Calculated properties

crystal & symmetry & theory & net magnetic moment per formula unit [μB] \\
\hline
AlAuY & Pnma & r2SCAN & 0.00 \\